Computed values

Q: What does r2SCAN give for Zr3O in R32, No. 155 (T/K = 300) (remark: metallic, and in good metals electrons carry most of the heat; the lattice part leaves out scattering by electrons, so may be too high)?
A: The electronic contribution to the thermal conductivity at room temperature (Wiedemann–Franz law) is 7.2 W m⁻¹ K⁻¹, the κ_lat (a axis) is 10 W m⁻¹ K⁻¹, the phonon thermal conductivity along b is 10 W m⁻¹ K⁻¹ and the c-axis lattice thermal conductivity is 12 W m⁻¹ K⁻¹.

Task: estimate the r2SCAN result for Mg4NiRh3 in R-3m (remark: metallic, and in good metals electrons carry most of the heat).
Answer: electronic contribution to the thermal conductivity at room temperature (Wiedemann–Franz law) 140 W m⁻¹ K⁻¹, B/G ratio 1.95, speed of longitudinal sound waves 5.53 km/s, shear sound velocity 3.05 km/s, Debye-averaged speed of sound 3.40 km/s, θ_Debye 415 K and lower limit of lattice thermal conductivity 1.1 W m⁻¹ K⁻¹

Q: What does r2SCAN give for ScTe in P63/mmc, No. 194 (T/K = 300) (remark: metallic, and in good metals electrons carry most of the heat; the lattice part leaves out scattering by electrons, so may be too high)?
A: The electronic contribution to the thermal conductivity at room temperature (Wiedemann–Franz law) is 9.0 W m⁻¹ K⁻¹, the κ_lat (a axis) is 4.2 W m⁻¹ K⁻¹, the phonon thermal conductivity along b is 4.2 W m⁻¹ K⁻¹ and the c-axis lattice thermal conductivity is 6.3 W m⁻¹ K⁻¹.

Task: estimate the r2SCAN result for TiAl3-type NbGa3 (remark: metallic, and in good metals electrons carry most of the heat).
Answer: electronic contribution to the thermal conductivity at room temperature (Wiedemann–Franz law) 29 W m⁻¹ K⁻¹, B/G ratio 1.39, speed of longitudinal sound waves 5.78 km/s, shear sound velocity 3.50 km/s, Debye-averaged speed of sound 3.87 km/s, θ_Debye 461 K and lower limit of lattice thermal conductivity 1.1 W m⁻¹ K⁻¹

Task: estimate the r2SCAN result for LiAuSn in P63/mmc, No. 194 (remark: metallic, and in good metals electrons carry most of the heat).
Answer: electronic contribution to the thermal conductivity at room temperature (Wiedemann–Franz law) 34 W m⁻¹ K⁻¹, B/G ratio 3.98, speed of longitudinal sound waves 3.17 km/s, shear sound velocity 1.38 km/s, Debye-averaged speed of sound 1.56 km/s, θ_Debye 173 K and lower limit of lattice thermal conductivity 0.46 W m⁻¹ K⁻¹

Task: estimate the r2SCAN result for La4Zn2O in I4/mmm, No. 139 (remark: metallic, and in good metals electrons carry most of the heat).
Answer: electronic contribution to the thermal conductivity at room temperature (Wiedemann–Franz law) 14 W m⁻¹ K⁻¹, B/G ratio 2.58, speed of longitudinal sound waves 3.77 km/s, shear sound velocity 1.90 km/s, Debye-averaged speed of sound 2.13 km/s, θ_Debye 212 K and lower limit of lattice thermal conductivity 0.47 W m⁻¹ K⁻¹

Task: estimate the r2SCAN result for MgHfZrAg in P4mm, No. 99 (remark: metallic, and in good metals electrons carry most of the heat).
Answer: electronic contribution to the thermal conductivity at room temperature (Wiedemann–Franz law) 43 W m⁻¹ K⁻¹, B/G ratio 1.76, speed of longitudinal sound waves 4.26 km/s, shear sound velocity 2.42 km/s, Debye-averaged speed of sound 2.69 km/s, θ_Debye 291 K and lower limit of lattice thermal conductivity 0.67 W m⁻¹ K⁻¹

Q: What does r²SCAN+rVV10 give for ordered LaTe0.5S0.5 in R-3m, No. 166 (remark: metallic, and in good metals electrons carry most of the heat)?
A: The carrier thermal conductivity LσT at room temperature calculated with PBEsol is 20 W m⁻¹ K⁻¹, the B/G ratio is 1.99, the speed of longitudinal sound waves is 4.37 km/s, the shear sound velocity is 2.40 km/s, the Debye-averaged speed of sound is 2.68 km/s, the θ_Debye is 258 K and the lower limit of lattice thermal conductivity is 0.54 W m⁻¹ K⁻¹.